Q: What does HSE06 hybrid DFT give for TlSbS2 (space group Cm, #8)?
A: The cell volume V is 214.2 Å³ and the number of formula units Z is 2.

Task: estimate the r2SCAN meta-GGA result for Mg2Mo4NiRh5 (space group I4/mmm, #139).
Answer: cell volume V (Z = 2) 345.8 Å³

Q: What does LAK give for MnNiAl2 (space group P4/mmm, #123) (remark: doubtful)?
A: The cell volume V is 53.25 Å³ and the number of formula units Z is 1.

Q: What does r2SCAN+rVV10 give for KNbTe2 (space group P63/mmc, #194)?
A: The cell volume V (Z = 2) is 222.8 Å³.

Q: What does MACE-MPA-0 (machine-learned potential) give for GeSi2C3 (space group P3m1)?
A: The cell volume V is 133.7 Å³ and the number of formula units Z is 2.

Q: What does WC give for LaAl6 (space group Pm-3m, #221)?
A: The cell volume V (Z = 1) is 219.7 Å³.

Task: estimate the SevenNet-0 (machine-learned potential) result for ilmenite-type LiNbO3.
Answer: cell volume V (hexagonal axes) 350.7 Å³ and number of formula units Z 6

Task: estimate the PET-MAD-S 1.6+D3(BJ) (machine-learned potential) result for LiCd2InTeSe3 (space group Cm, #8).
Answer: cell volume V 455.1 Å³ and number of atoms in the cell 16

Task: estimate the GGA-PBEsol result for Mg3CuZn2O6 (space group Cm, #8).
Answer: cell volume V (24 atoms) 282.1 Å³ and volume per atom 11.76 Å³

Q: What does GGA-PBEsol give for MgPbHfTiO6 (space group F-43m, #216)?
A: The cell volume V is 504.0 Å³, the number of formula units Z is 4 and the volume per atom is 12.60 Å³.

Task: estimate the BEEF-vdW result for TaNbV3Al (space group R3m, #160).
Answer: cell volume V (hexagonal axes, Z = 3) 276.1 Å³

Q: What does MS-PBEl give for Ta5Cr (space group P-3m1, #164)?
A: The cell volume V is 100.4 Å³, the number of formula units Z is 1 and the volume per atom is 16.73 Å³.

Q: What does vdW-DF-cx give for ZnSiN2 (space group R3m, #160)?
A: The cell volume V (hexagonal axes) is 125.9 Å³ and the number of atoms in the cell is 12.

Task: estimate the r2SCAN meta-GGA result for Rh2AuAl (space group P4/mmm, #123).
Answer: cell volume V 58.37 Å³ and number of formula units Z 1

Q: What does r2SCAN meta-GGA give for Y3Ir3SiP2 (space group P-62m, #189)?
A: The cell volume V (Z = 1) is 153.6 Å³ and the volume per atom is 17.07 Å³.

Q: What does LAK give for SrCu2O2 (space group I41/amd)?
A: The cell volume V is 306.6 Å³ and the number of atoms in the cell is 20.